Simulation summary

Calculations on ZnCoFe₄O₈ (F4̄3m, #216) (calculated at 300 K) with r²SCAN+U yield a frequency below which phonons contribute 50% of κL in 100 nm grains of 96 cm^-1 and a frequency below which phonons contribute 90% of κL in 100 nm grains of 245 cm^-1.

With r2SCAN, we obtain for Mg₅Ag₂Ga₁₂ (C2/m, #12) an electric field gradient (EFG) Vzz at silver nuclei of -2.07 ×10²¹ V/m² and a quadrupole asymmetry parameter for silver of 0.05.

Calculations on Zr₂Fe₃Si₄ (Cmce, #64) with r2SCAN yield a maximum spin moment within an atomic sphere of 2.05 μ_B and an energy difference E_non-AM − EAM between the most stable non-altermagnetic and altermagnetic orders of -36 meV per magnetic atom.

With r2SCAN, we obtain for Cu₅Al₉TiS₂₀ (C2/m, #12) a bulk modulus B of 95 GPa.

Calculations on Y2AlSnC (P4/mmm) with r2SCAN yield an average imaginary part of the interband relative permittivity (800–2500 nm) of 20.

With PET-MAD-S 1.6 (machine-learned potential), we obtain for MgCd₄ZnS₆ (P3m1, #156) a bulk modulus B of 61 GPa.

With PBEsol, we obtain for Ta₃TiW₂C₃ (P3m1, #156) (remark: without LO-TO splitting) an ω_max(Γ) of 687 cm^-1.

Calculations on tantalum tetratelluride (TaTe₄) (P4/mcc, #124) with HSE06 with spin–orbit coupling yield an intrinsic σ/τ at room temperature of 130 ×10¹⁸ per Ω m s, an intrinsic σ/τ at 600 K of 130 ×10¹⁸ per Ω m s and an intrinsic σ/τ at 900 K of 130 ×10¹⁸ per Ω m s.

With r²SCAN+U, we obtain for Rb6CuSi2O8 (P-1) a shortest Si–O distance of 1.62 Å, a shortest Cu–O distance of 1.96 Å and a shortest Rb–O distance of 2.77 Å.

Calculations on A-type holmium oxide with r2SCAN (remark: 4f levels left out) yield a calculated direct gap Eg^dir of 5.09 eV. Measurements on Ho2O3 (Ia-3) find a band gap of 5.42 eV.

With PBEsol, we obtain for a Ga atom occupying a Sn lattice site (Ga_Sn) (4-fold site) in Pt₂AgSn₄ (R3̄m, #166) (site fraction 1/16) an electronic density of states near the Fermi level (within about 0.4 eV) of 0.355 states/eV per atom.

Calculations on the orthorhombic SrBi₂Ta₂O₉(100)/tetragonal WO₃(001) heterojunction with r²SCAN+rVV10 with HSE06 band edges yield a valence band lineup (film measured from the substrate) of 0.41 eV and a conduction band lineup (film measured from the substrate) of 2.49 eV.

Calculations on Sr₂NiO₃F (I4mm, #107) with r²SCAN+U yield a ⟨q_Bader⟩(Sr) of 1.62 e, a ⟨q_Bader⟩(Ni) of 1.39 e, a ⟨q_Bader⟩(O) of -1.25 e and a ⟨q_Bader⟩(F) of -0.87 e.

With HSE06, we obtain for the (101) face of digallium pentatelluride (Ga₂Te₅) (I4/m, #87) (film 20.6 angstroms in thickness) a mean nearest-neighbour distance of 2.651 Å, a slab thickness between the outermost nuclei of 19.86 Å and a shortest nearest-neighbor distance of 2.528 Å.

With PET-OMat-S (machine-learned potential), we obtain for a neutral vanadium-on-Zn antisite in VPd₉Zn₂ (P4/mmm, #123) (relative to the pure elements, supercell of 48 atoms) an E_form of 0.02 eV.

Calculations on a C atom occupying a P lattice site (C_P) in Ba₂GeP₂ (P2₁/c, #14) (at (0.24, 0.6, 0.66) on a 4e lattice site) with r²SCAN+rVV10 with HSE06 band edges yield a transition level ε(+/0) measured from the VBM of 0.24 eV, a transition level ε(+/0) measured down from the CBM of 0.70 eV, a transition level ε(0/−) measured from the VBM of 0.48 eV and a transition level ε(0/−) measured down from the CBM of 0.46 eV.